Calculated properties

Compound	Space group	Theory	Root-mean-square displacement of Na along one axis at 0 K [angstrom]	Root-mean-square displacement of Mn along one axis at 0 K [angstrom]	Root-mean-square displacement of O along one axis at 0 K [angstrom]
NaMnO2	Pmmn	r2SCAN+U	0.059	0.039	0.055